{"compound": "Sr2Ag6Sn", "space_group": "P-3m1", "method": "r2SCAN", "resistivity times mean free path along worst axis [×10⁻¹⁶ Ω m²]": 22.9}